Calculated properties

CeNiGa [Pnma]
functional: r2SCAN
5d-projected local density of states at the Fermi level per eV per cerium atom: 0.52
4f-projected local density of states at the Fermi level per eV per cerium atom: 2.02
3d-projected local density of states at the Fermi level per eV per nickel atom: 0.44
4s-projected local density of states at the Fermi level per eV per gallium atom: 0.020
4p-projected local density of states at the Fermi level per eV per gallium atom: 0.42

MgLaCuAsP [Cm]
functional: PET-OMAD-S (machine-learned potential)
volume: 21 Å^3/atom

YScCu2Si2 [P-3m1]
functional: r2SCAN
modulus of rigidity (G): 66.1 GPa
tensile modulus: 164 GPa
Poisson ratio: 0.24
calculated density: 5.12 g/cc
K: 98.4 GPa
universal anisotropy: 0.85

AlSiTe [R-3m], at 300 K
functional: r2SCAN+rVV10
force from third-order IFCs as % of that from second-order IFCs at classical thermal displacements: 16
% of heat-carrying phonon scattering from 4ph processes: 8
wave-like tunneling share of κ_L in percent: 0.00

pertechnetyl fluoride [P2_1/c], mobile holes (h⁺)
functional: HSE06+SOC
remark: The holes are so heavy that they may hop rather than move in bands, which the calculation assumes
thermopower S with 1e+18 carriers/cm³ at 600 K: 819 uV/K
thermopower S with 1e+19 carriers/cm³ at 600 K: 620 uV/K
thermopower S with 1e+20 carriers/cm³ at 600 K: 422 uV/K
thermopower S with 1e+21 carriers/cm³ at 600 K: 225 uV/K

SbPS [P1]
functional: HSE06
calculated smallest direct band-gap energy E_g,dir: 1.83 eV
calculated E_gap with SO coupling: 1.46 eV
calculated min. direct gap (incl. SOC): 1.74 eV

Zn2Sc2O5 [R3m]
functional: r2SCAN
max. EO coefficient r_ij: 1.32 pm/V
max. electro-optic FOM (n³r): 11.2 pm/V
max. EO figure of merit n³r/ε_r (ε_r parallel to the field): 0.71 pm/V

Li2MnP2O7 [P2_1/c]
functional: r2SCAN+U shifted to the HSE06 gap
photon energy hν at the 1 per micron onset of direct absorption: 7.20 eV
calculated E_onset − E_g: 1.45 eV
photon energy hν at the 10 per micron onset of direct absorption: 8.20 eV
direct optical absorption coefficient α at λ = 589 nm: 0.00 per μm
theoretical maximum power conversion efficiency of a 0.5 μm thick solar cell from direct absorption: 0.0 %